Simulation summary

r²SCAN run on Hg5CdS6 (11-1) surface (space group C2) (remark: may be polar) finished: surface energy = 0.29 J/m2
MACE-MPA-0 (machine-learned potential) run on CoCu4Al5 (100) surface (space group C2/m), 15.0 Å film finished: surface energy = 1.53 J/m2
r2SCAN+rVV10 run on Bi2SeS2 (100) surface (space group Pnma) finished: surface energy = 0.26 J/m2
r²SCAN run on Ca3Mg5Si8O24 (100) surface (space group P1) (remark: perhaps lowered by a distortion) finished: surface energy = 1.33 J/m2
r²SCAN run on Ta5W2 (10-14) surface (space group R-3m) finished: surface energy = 3.14 J/m2
r²SCAN run on ZnGaAlSiN4 (010) surface (space group Pc) finished: surface energy = 2.12 J/m2
r2SCAN+rVV10 run on BaPdTe (space group P63/mmc), (10-11) surface, ending in half a plane of Ba over Pd finished: surface energy = 0.80 J/m2
r²SCAN run on Bi3V3O11 (space group R-3), (10-11) surface (remark: may be polar) finished: surface energy = 0.55 J/m2